DFT results

A Sm substitutional on In in InF₃ [R-3c, rhombohedral] was studied in r²SCAN with HSE06 band edges (remark: 4f levels left out), where its trap level E_t − E_v (1+/0) equals 1.99 eV and its trap depth E_c − E_t (1+/0) equals 4.46 eV.
An Y_i center in hexagonal Y2O2S [P-3m1, trigonal] was studied in HSE06, where its trap level E_t − E_v (3+/2+) equals 2.49 eV, its trap depth E_c − E_t (3+/2+) equals 1.65 eV, its trap level E_t − E_v (2+/1+) equals 2.81 eV, its trap depth E_c − E_t (2+/1+) equals 1.33 eV, its trap level E_t − E_v (1+/0) equals 3.83 eV and its trap depth E_c − E_t (1+/0) equals 0.31 eV.
Interstitial H in Ba3In2P4 [C2/c] was studied in HSE06, where its trap level E_t − E_v (1+/1-) equals 0.80 eV and its trap depth E_c − E_t (1+/1-) equals 1.02 eV.
A Sn_In center in Sc2In4O9 [P-3c1, trigonal] (crystallographic site 4d, x/a = 1/3, y/b = 2/3, z/c = 0.31) was studied in r²SCAN with HSE06 band edges, where its trap level E_t − E_v (1+/0) equals 3.99 eV and its trap depth E_c − E_t (1+/0) equals 0.02 eV.
Mg vacancy in pyrite-type MgTe2 [Pa-3] was studied in r²SCAN+rVV10 with HSE06 band edges (remark: further charges may be stable), where its trap level E_t − E_v (0/1-) equals 0.25 eV, its trap depth E_c − E_t (0/1-) equals 1.57 eV, its trap level E_t − E_v (1-/2-) equals 0.48 eV and its trap depth E_c − E_t (1-/2-) equals 1.34 eV.
A Li_Ca center in CaSnO3 [Pnma, orthorhombic] was studied in DD-RSH-CAM, where its trap level E_t − E_v (0/1-) equals 2.09 eV and its trap depth E_c − E_t (0/1-) equals 3.41 eV.
A Eu_Bi center in Sr2Bi2O2S3 [C2/m, monoclinic] was studied in r²SCAN with HSE06 band edges, where its trap level E_t − E_v (0/1-) equals 1.10 eV, its trap depth E_c − E_t (0/1-) equals 0.98 eV, its trap level E_t − E_v (1-/2-) equals 1.99 eV and its trap depth E_c − E_t (1-/2-) equals 0.08 eV.
Within HSE06, a Bi_Ag center in AgBi2InS5 [Cmc2_1, orthorhombic] is found to have a trap level E_t − E_v (2+/2-) of 1.48 eV, a trap depth E_c − E_t (2+/2-) of 0.38 eV, a trap level E_t − E_v (2-/4-) of 1.65 eV and a trap depth E_c − E_t (2-/4-) of 0.21 eV.
Within r²SCAN+rVV10 with HSE06 band edges, a Cd_i center in ordered Mg0.2Cd0.8Se [I-4, tetragonal] (remark: further charges may be stable) is found to have a trap level E_t − E_v (2+/1+) of 1.72 eV, a trap depth E_c − E_t (2+/1+) of 0.22 eV, a trap level E_t − E_v (1+/0) of 1.86 eV and a trap depth E_c − E_t (1+/0) of 0.08 eV.
Within r²SCAN with HSE06 band edges, a H_i center in YP5 [P2_1/m, monoclinic] is found to have a trap level E_t − E_v (1+/0) of 0.67 eV and a trap depth E_c − E_t (1+/0) of 0.04 eV.
A Cr_Ge center in zinc-blende Ge0.5Si0.5 was studied in r²SCAN with HSE06 band edges, where its trap level E_t − E_v (0/1-) equals 0.68 eV and its trap depth E_c − E_t (0/1-) equals 0.41 eV.
A F_Se center in AlSiSe3 [P-31m, trigonal] was studied in HSE06, where its trap level E_t − E_v (1+/1-) equals 1.44 eV and its trap depth E_c − E_t (1+/1-) equals 1.07 eV.